Simulation summary

spinel Y$_2$CdS$_4$ by HSE06 hybrid DFT → calculated band gap 2.11 eV